Within r2SCAN meta-GGA, the La-Y-Th compound La3Y4Th4 (space group No. 139) is found to have a volume of 34 Å³ per atom.
the W-Ni compound WNi (space group No. 221) (in the unit cell of WMo) was studied in revPBE, where its magnetic moment equals 0.0 μB per atom.
Within DFT (PBEsol), zincite (zinc oxide) (pressurized to 6 GPa) is found to have a lattice constant a of 3.191 Å, a lattice constant c of 5.151 Å, a density of 5.949 g/cm³, a mean distance to the nearest neighbour of 1.945 Å, a shortest distance from Zn to its first shell of neighbours of 1.945 Å and a longest distance from Zn to its first shell of neighbours of 1.952 Å. Experiment gives ZnO (P63mc) at ambient pressure a = 3.25, c = 5.2 Å. Experiment gives ZnO (zincite, P63mc) at ambient pressure a density of 5.6 g/cm³.
Within r2SCAN meta-GGA, NiSi3As (space group No. 164) is found to have a volume of 18 Å³ per atom.